Simulation summary

| Formula | Symmetry | Theory | Result |
|---|---|---|---|
| spinel HgIn<sub>2</sub>S<sub>4</sub> | - | vdW-DF3-opt2 | volume of the conventional unit cell (Z = 8) 1315 Å³ |
| NaInGeO<sub>4</sub> | I-4 | r²SCAN | volume of the conventional unit cell (14 atoms) 225.3 Å³ |